Simulation summary

DFT-HSE06 gives Ce on In's site in amorphous InGaZnO4 (remark: this method missed its lab check; a learned potential made the glass) a standard deviation over sites of the vertical level above valence band (charge 0 to +1) of 0.28 eV.